Computed values

MgAg2SiSSe3 (Cm) by DFT-HSE06 → cell volume 389.8 Å³, number of formula units Z 2
MnZn (Pm-3m) by DFT-r2SCAN (remark: doubtful) → volume of the unit cell 28.63 Å³, number of atoms in the cell 2
Ag2CuVTe4 (No. 111) by DFT-r2SCAN → unit cell volume 242.0 Å³, number of formula units Z 1, volume per atom 30.26 Å³
Ce3Pt3Sb4 (I-43d) by DFT-r2SCAN → volume of the conventional unit cell 950.4 Å³, number of formula units Z 4